At the r2SCAN level, samarium(III) nitride (SmN) (Fm3̄m) (remark: has imaginary modes) shows a lowest phonon frequency ω_min (imaginary shown as negative) of -44 cm-1.
According to r2SCAN+U, Bi₂CoO₆ (P321) (remark: has imaginary modes) has a lowest phonon frequency ω_min (imaginary shown as negative) of -281 cm-1.